According to rev-vdW-DF2, Bi4Te2S in R-3m has a mass per unit volume of 8.24 g/cm3 and a N(EF) of 0.02 per eV per atom. Experiment gives it a density of 8.44 g/cm³ (joséite-B).
According to r²SCAN+rVV10, Ga2SnSiS6 in P1 has a mass per unit volume of 3.45 g/cm3, an energy relative to competing phases of 17 meV atom⁻¹ and an atomization energy per atom of 4.01 eV atom⁻¹.
According to r²SCAN+rVV10, monoclinic Rb₈Pd₃Sb₈ in C2/m has a mass per unit volume of 4.80 g/cm3, an energy relative to competing phases of 27 meV atom⁻¹ and an atomization energy per atom of 2.78 eV atom⁻¹.
At the r²SCAN level, tetragonal ordered Cs₀.₅Na₀.₅F in P4/nmm shows a mass per unit volume of 4.11 g/cm3, an energy relative to competing phases of 21 meV atom⁻¹ and an atomization energy per atom of 3.76 eV atom⁻¹.
According to r²SCAN, tetragonal Mg₂Ru₃IrSi₂ in P4̄m2 has a mass per unit volume of 9.45 g/cm3, an atomization energy per atom of 5.30 eV atom⁻¹ and a N(EF) of 0.63 per eV per atom.
According to r²SCAN, Mg2SiO4 in Fd-3m has a mass per unit volume of 3.57 g/cm3, an energy relative to competing phases of 55 meV atom⁻¹ and an atomization energy per atom of 5.80 eV atom⁻¹. When Mg2SiO4 (Fd-3m) is measured, the density is 3.55 g/cm³ (ringwoodite (γ, spinel)).
According to GGA-PBE, cubic ScAl in Fd3̄m has a mass per unit volume of 3.05 g/cm3, an energy relative to competing phases of 389 meV atom⁻¹, an atomization energy per atom of 3.84 eV atom⁻¹ and a N(EF) of 1.25 per eV per atom.
At the r²SCAN level, Mo2TcAl2Si4 in C222 shows a mass per unit volume of 6.19 g/cm3, an energy relative to competing phases of 22 meV atom⁻¹, an atomization energy per atom of 5.32 eV atom⁻¹ and a N(EF) of 0.28 per eV per atom.
At the GGA-PBE level, triclinic Sr₂B₆O₁₁ in P1 shows a mass per unit volume of 3.12 g/cm3, an energy relative to competing phases of 10 meV atom⁻¹ and an atomization energy per atom of 6.58 eV atom⁻¹.
According to r²SCAN, rhombohedral Ni₄CuBeAl₂ in R3̄m (without spin polarization) has a mass per unit volume of 6.94 g/cm3, an atomization energy per atom of 4.62 eV atom⁻¹ and a N(EF) of 0.55 per eV per atom.
According to r²SCAN, cubic Li₂PtSb in F4̄3m has a mass per unit volume of 8.75 g/cm3, an atomization energy per atom of 3.58 eV atom⁻¹ and a N(EF) of 0.30 per eV per atom.
At the r²SCAN level, tetragonal CsKYTaO₅ in P4/nmm shows a mass per unit volume of 5.74 g/cm3 and an atomization energy per atom of 6.02 eV atom⁻¹.